Simulation summary

formula  symmetry  system  experiment  theory  result
Ti2LaKO6  Amm2  -  -  r2SCAN meta-GGA  volume 11.9 Å³ per atom
zinc-blende ZnS  F-43m  +1.5% (001) biaxial strain  unstrained ZnS (zincblende, F-43m): hole mass = 0.59 m_e (300 K)  r2SCAN meta-GGA  hole mass (harmonic mean over directions) 0.397 m_e; energy relative to the unstrained cell 2.354 meV/atom; mean in-plane stress, positive in tension 1.296 GPa